Calculated properties

formula  symmetry  method  result
rhombohedral K4AgPu3Se8  R-3m  r2SCAN+rVV10  band center ε_5f − EF of occupied Pu states -1.43 eV; per-atom electron population of the occupied Se(4p) states 4.7; band center ε_4p − EF of occupied Se states -2.22 eV
Cs2UTe4  I4/mmm  r2SCAN+rVV10  band center ε_5s − EF of occupied Te states -10.28 eV; per-atom electron population of the occupied Te(5p) states 4.4; band center ε_5p − EF of occupied Te states -1.72 eV
tetragonal Cu2SiTe4  P-42m  r2SCAN+rVV10  band center ε_5p − EF of occupied Te states -2.80 eV
tetragonal Sn4SbSe3  I4/mmm  r2SCAN+rVV10  band center ε_5p − EF of occupied Sb states -3.27 eV; per-atom electron population of the occupied Se(4p) states 4.5; band center ε_4p − EF of occupied Se states -3.45 eV